## RhSiTe3 (R-3)
r²SCAN+rVV10 results
mean Rh Bader volume: 17.7 Å^3
mean Si Bader volume: 17.3 Å^3
mean Te Bader volume: 32.4 Å^3

## Fr2ZrSe3 (Cmcm)
r²SCAN+rVV10 results
mean Fr Bader volume: 44.7 Å^3
mean Zr Bader volume: 14.9 Å^3
mean Se Bader volume: 41.6 Å^3

## Y3ScFe8 (R3m)
DFT-r2SCAN results
mean Y Bader volume: 15.1 Å^3
mean Sc Bader volume: 11.7 Å^3
mean Fe Bader volume: 17.0 Å^3

## CaMgZnAl (F-43m)
DFT-r2SCAN results
mean Ca Bader volume: 13.9 Å^3
mean Mg Bader volume: 7.5 Å^3
mean Zn Bader volume: 28.3 Å^3
mean Al Bader volume: 34.7 Å^3

## YScCuAg (P4mm)
DFT-r2SCAN results
mean Y Bader volume: 17.0 Å^3
mean Sc Bader volume: 11.9 Å^3
mean Cu Bader volume: 24.2 Å^3
mean Ag Bader volume: 27.9 Å^3

## C17H10F6N2NiOS2 (P-1)
r²SCAN+rVV10 results
mean F Bader volume: 14.6 Å^3

## Rb3LiTl2I6 (C2/m)
r²SCAN+rVV10 results
mean Rb Bader volume: 30.3 Å^3
mean Li Bader volume: 4.9 Å^3
mean Tl Bader volume: 34.0 Å^3
mean I Bader volume: 57.1 Å^3

## SrPd2B2C (I4/mmm)
DFT-r2SCAN results
mean Sr Bader volume: 16.2 Å^3
mean Pd Bader volume: 17.5 Å^3
mean B Bader volume: 6.1 Å^3
mean C Bader volume: 17.0 Å^3